First-principles data

According to DFT (r2SCAN), a (110)-oriented cubic Laves phase Ir2Zr surface (a half-occupied layer of Ir termination above ZrIr) has a half the trace of the mean surface stress tensor (tensile positive) of 1.7 N/m.